Calculated properties

BaCaSi (space group Pnma) by G0W0@r2SCAN → calculated difference between the direct and fundamental G0W0 band gaps without excitonic effects 0.00 eV